DFT results

compound & space group & case & theory & median free path ℓ of the phonons that carry heat [nm] & median speed of heat-carrying phonons [km/s] & thermal-conductivity-weighted median phonon lifetime [ps] \\
\hline
MgCd$_{2}$S$_{3}$ (magnesium cadmium sulfide) & Imm2 & T = 300 K & r2SCAN & 150 & 2.3 & 64 \\